Simulation summary

Within rev-vdW-DF2, Ga₂Pt₂ScSr (P3̄m1) is found to have a cell volume V (6 atoms) of 123.1 Å³.